Simulation summary

Within r²SCAN, Li₄BiInO₆ [C2] is found to have a net magnetic moment of 0.00 μB/formula unit.

Na7Sn2H [Cmcm] was studied in r²SCAN, where its magnetic moment equals 0.00 μB/formula unit.

scheelite-type neodymium arsenate was studied in GGA-PBEsol (remark: other calculations of this phase find no net moment), where its net magnetic moment per f.u. equals 3.0 μB.

Within HSE, LaAgOTe [P4/nmm] is found to have a magnetic moment per formula unit of 0.00 μB.